Simulation summary

1. La₄Se₃SCl₄ [Pm, No. 6]: r²SCAN calculated VBM–CBM gap 1.8 eV
2. C₂H₁₈F₆N₈O₂Si [P1̄, No. 2]: r²SCAN+rVV10 shifted to the HSE06 gap refractive index in the long-wavelength limit 1.50, electronic contribution to the dielectric constant 2.26, refractive index at a wavelength of 589 nm 1.51, long-wavelength birefringence 0.119, birefringence Δn at 589 nm 0.126, constringence 66
3. Cu₂CdGeTeSe₃ [Cm, No. 8], fluorine on the selenium site, on the 2a site, fractional coordinates 0.89, 0, 0.75: r²SCAN+rVV10 with HSE06 band edges transition level ε(1-/1+) measured from the VBM 0.44 eV, transition level ε(1-/1+) measured down from the CBM 0.35 eV
4. hexagonal Mg(0001) on a cubic NbIr₃(111) substrate: r²SCAN+rVV10 work of separation W_sep 3.04 J/m2, smallest cross-interface atomic separation 2.56 angstrom, contact potential difference Φ(Mg) − Φ(NbIr₃) -1.46 eV
5. CaY₂P [R3̄m, No. 166]: r²SCAN+rVV10 unscreened Drude plasma energy 2.33 eV, lowest of the three principal unscreened plasma energies 1.85 eV, first (lowest) plasmon energy 6.26 eV, plasmonic quality factor −ε1/ε2 at 633 nm 0.32, opaque-surface solar absorptance α_sol 55 %, visible transmittance T_vis at a film thickness of 10 nm 60 %
6. Hf₂In₂N [R3̄m, No. 166], P = 8 GPa: GGA-PBEsol (remark: without LO-TO splitting) highest Γ-point phonon frequency 580 cm-1
7. Sr₃CaHf₄O₁₂ [Pm, No. 6]: r²SCAN largest linear electro-optic coefficient 1.04 pm/V, maximum n³r 8.63 pm/V, max. EO figure of merit n³r/εr (εr parallel to the field) 0.31 pm/V
8. ferroelectric orthorhombic hafnium oxide, defect pair of aluminum on the hafnium site and titanium on the hafnium site: PBE0 (remark: Al_Hf–Ti_Hf(-8) may not be converged; some electrons of Al_Hf–Ti_Hf(-8) may be the host's own) transition level ε(8-/3-) measured from the VBM 6.38 eV